Within GGA-PBEsol, LaNi₂P₂ [#139] is found to have a volume of the conventional unit cell of 149.2 Å³, a number of formula units Z of 2 and a volume per atom of 14.92 Å³.
ScZr₆In [#123] was studied in r²SCAN, where its volume of the conventional unit cell equals 183.8 Å³ and its number of formula units Z equals 1.
Within SOGGA, MgLa₂ [#123] is found to have a volume of the conventional unit cell (6 atoms) of 185.8 Å³.
Within HSEsol, BeHg₃S₂Te₂ [#160] is found to have a volume of the conventional unit cell (hexagonal axes) of 630.5 Å³ and a number of formula units Z of 3.
YCo2BSi [I4mm] was studied in TM, where its volume of the conventional unit cell (Z = 2) equals 125.8 Å³.
Within optB86b-vdW+U, GdPt5Al2 [I4/mmm] is found to have a volume of the conventional unit cell of 256.4 Å³ and a number of atoms in the cell of 16.
W₂RhNi [#25] was studied in optB86b-vdW, where its volume of the conventional unit cell equals 55.72 Å³ and its number of atoms in the cell equals 4.
SrSnZr₂O₆ [#146] was studied in r²SCAN, where its volume of the conventional unit cell (hexagonal axes, Z = 3) equals 478.2 Å³.